Li<sub>2</sub>MnSe<sub>4</sub>Sn (I-4) by hybrid DFT (HSE06) => largest spin moment on one atom 4.536 μB
CsSbZn (P-6m2) by DFT (PBEsol) => elastic Debye temperature 189.4 K
Ga<sub>4</sub>O<sub>9</sub>Sr<sub>3</sub> (P-1) by r2SCAN's bands fitted to HSE06's (with spin-orbit coupling) => band gap of the bands used, in HSE06 with spin-orbit coupling 4.64 eV
Tl3I2Br (Immm) by r2SCAN+rVV10 => band centre from the valence band top (filled shells, Br 4p) -2.18 eV
GaMg<sub>5</sub>Ni<sub>6</sub> (Immm) by DFT (r2SCAN) => volume 13.4 Å³ per atom
IrK<sub>3</sub>O<sub>6</sub>Sr<sub>2</sub> (C2/m) by DFT (r2SCAN) => distance to the next valence band of its spin 0.30 eV
CNi<sub>2</sub> (I4/mcm) by DFT (PBEsol) => density of states within about 0.2 eV of the Fermi level 0.382 states/eV per atom
NbZr (Imma) by MACE-MPA-0 (machine-learned potential) (remark: doubtful: it relaxed to a cell whose proportions differ from the given one's by over 8%) => volume 20.4 Å³ per atom